compound	symmetry	method	result
Ca16PbSi7O32	Pm	PBE0	cell volume V 787.4 Å³; number of formula units Z 1; volume per atom 14.06 Å³
MgHgTe2	P3m1	WC	cell volume V 275.5 Å³; number of formula units Z 2